DFT results

r2SCAN gives Ba3CaTiWO9 in P63mc an average atomic basin volume of barium from Bader analysis of 23.5 Å³, an average atomic basin volume of calcium from Bader analysis of 10.8 Å³, an average atomic basin volume of titanium from Bader analysis of 7.0 Å³, an average atomic basin volume of tungsten from Bader analysis of 8.4 Å³ and an average atomic basin volume of oxygen from Bader analysis of 14.2 Å³.
r2SCAN predicts that intermetallic TaIrPd in Cmcm has an average atomic basin volume of tantalum from Bader analysis of 12.4 Å³, an average atomic basin volume of iridium from Bader analysis of 18.4 Å³ and an average atomic basin volume of palladium from Bader analysis of 15.7 Å³.
r2SCAN+U predicts that MgCr2O4 in Cmcm has an average atomic basin volume of magnesium from Bader analysis of 4.8 Å³, an average atomic basin volume of chromium from Bader analysis of 7.5 Å³ and an average atomic basin volume of oxygen from Bader analysis of 11.5 Å³.
r2SCAN+rVV10 predicts that C17H15BrO in P-1 has an average atomic basin volume of carbon from Bader analysis of 10.3 Å³, an average atomic basin volume of hydrogen from Bader analysis of 6.4 Å³, an average atomic basin volume of oxygen from Bader analysis of 17.9 Å³ and an average atomic basin volume of bromine from Bader analysis of 35.1 Å³.
r2SCAN+rVV10 predicts that As1 Se3 Sn1 in P63mc has an average atomic basin volume of tin from Bader analysis of 19.3 Å³, an average atomic basin volume of arsenic from Bader analysis of 18.2 Å³ and an average atomic basin volume of selenium from Bader analysis of 28.3 Å³.
r2SCAN+rVV10 gives C11H12Cl2N2OS in P-1 an average atomic basin volume of carbon from Bader analysis of 9.1 Å³, an average atomic basin volume of hydrogen from Bader analysis of 6.0 Å³, an average atomic basin volume of oxygen from Bader analysis of 16.1 Å³, an average atomic basin volume of nitrogen from Bader analysis of 13.9 Å³, an average atomic basin volume of sulfur from Bader analysis of 31.4 Å³ and an average atomic basin volume of chlorine from Bader analysis of 29.5 Å³.
r2SCAN gives intermetallic Ti4ZnAl11 in P4mm an average atomic basin volume of titanium from Bader analysis of 12.1 Å³, an average atomic basin volume of zinc from Bader analysis of 17.2 Å³ and an average atomic basin volume of aluminum from Bader analysis of 16.6 Å³.
r2SCAN gives barium platinum sulfide (BaPt2S4) in P21/m an average atomic basin volume of barium from Bader analysis of 26.9 Å³, an average atomic basin volume of platinum from Bader analysis of 21.6 Å³ and an average atomic basin volume of sulfur from Bader analysis of 22.1 Å³.
r2SCAN predicts that intermetallic BaCaPb in Pnma has an average atomic basin volume of barium from Bader analysis of 34.0 Å³, an average atomic basin volume of calcium from Bader analysis of 18.0 Å³ and an average atomic basin volume of lead from Bader analysis of 64.8 Å³.
r2SCAN+rVV10 predicts that Cu1 P1 S5 Ti1 in P-1 has an average atomic basin volume of copper from Bader analysis of 13.0 Å³, an average atomic basin volume of titanium from Bader analysis of 8.8 Å³, an average atomic basin volume of phosphorus from Bader analysis of 10.1 Å³ and an average atomic basin volume of sulfur from Bader analysis of 26.6 Å³.
r2SCAN+rVV10 predicts that C13H18N4O2S in P-1 has an average atomic basin volume of carbon from Bader analysis of 9.3 Å³, an average atomic basin volume of hydrogen from Bader analysis of 5.8 Å³, an average atomic basin volume of oxygen from Bader analysis of 15.7 Å³, an average atomic basin volume of nitrogen from Bader analysis of 15.7 Å³ and an average atomic basin volume of sulfur from Bader analysis of 32.0 Å³.
r2SCAN predicts that lead aluminum tin sulfide (Pb2AlSnS5) in Cmc21 has an average atomic basin volume of lead from Bader analysis of 24.2 Å³, an average atomic basin volume of aluminum from Bader analysis of 5.2 Å³, an average atomic basin volume of tin from Bader analysis of 17.9 Å³ and an average atomic basin volume of sulfur from Bader analysis of 28.3 Å³.
r2SCAN gives intermetallic YGaSn2 in I4/mmm an average atomic basin volume of yttrium from Bader analysis of 16.7 Å³, an average atomic basin volume of gallium from Bader analysis of 22.6 Å³ and an average atomic basin volume of tin from Bader analysis of 27.6 Å³.
r2SCAN+U gives Li4CrO(PO4)2 in P-1 an average atomic basin volume of lithium from Bader analysis of 3.2 Å³, an average atomic basin volume of chromium from Bader analysis of 6.6 Å³, an average atomic basin volume of phosphorus from Bader analysis of 2.9 Å³ and an average atomic basin volume of oxygen from Bader analysis of 15.4 Å³.
r2SCAN predicts that Cs2I4O11 in P21/c has an average atomic basin volume of cesium from Bader analysis of 38.3 Å³, an average atomic basin volume of iodine from Bader analysis of 16.0 Å³ and an average atomic basin volume of oxygen from Bader analysis of 17.2 Å³.
r2SCAN predicts that intermetallic Ca3LaGa2 in Pmc21 has an average atomic basin volume of calcium from Bader analysis of 17.2 Å³, an average atomic basin volume of lanthanum from Bader analysis of 29.6 Å³ and an average atomic basin volume of gallium from Bader analysis of 48.4 Å³.